Simulation summary

| Crystal | Space group | Functional | Result |
|---|---|---|---|
| Sc4ZrN5 | Immm | r²SCAN+rVV10 | unit cell volume (Z = 2) 228.6 Å³; volume per atom 11.43 Å³ |
| MgZr3N4 | I4/mmm | LDA | unit-cell volume (16 atoms) 180.3 Å³; volume per atom 11.27 Å³ |
| SrPbIn4I8 | I-4 | r²SCAN+rVV10 | cell volume V (28 atoms) 1056 Å³ |
| Ta2W3Mo | Cmm2 | optB88-vdW | unit cell volume 200.1 Å³; number of formula units Z 2 |
| C2H18F6N8O2Si | P-1 | r²SCAN+rVV10 | volume of the unit cell 304.1 Å³; number of formula units Z 1 |
| Hg3PI3 | Pm | PBEsol | volume of the unit cell 245.2 Å³; number of formula units Z 1 |
| LaSnF7 | Pmmn | r2SCAN | conventional cell volume (18 atoms) 259.4 Å³ |
| ferrite (Fe) | - | PBE | cell volume V (2 atoms) 22.70 Å³ |
| Ag4CuNCl2 | Immm | r²SCAN+SOC | volume of the unit cell (Z = 2) 315.5 Å³ |
| PbBr2 | I41/amd | r2SCAN | cell volume V 484.0 Å³; number of atoms in the cell 12 |
| CuAl2-type Mn2B | - | LAK | unit-cell volume (Z = 4) 124.3 Å³ |
| Mg3HgPo4 | I-42m | r²SCAN+rVV10 | volume of the conventional unit cell 588.8 Å³; number of atoms in the cell 16 |